Calculated properties

Calculations on Ni6SnSb (nickel tin antimonide) (Pmm2, No. 25) with r²SCAN yield an absorption of a small sphere in water (400 to 700 nm) of 24 μm²/μm³ and an absorption of a small sphere in water (700 to 1350 nm) of 5.6 μm²/μm³.
Calculations on CrZnAl2 (I-4m2) with r²SCAN yield an absorption of a small sphere in water (400 to 700 nm) of 12 μm²/μm³ and an absorption of a small sphere in water (700 to 1350 nm) of 6.6 μm²/μm³.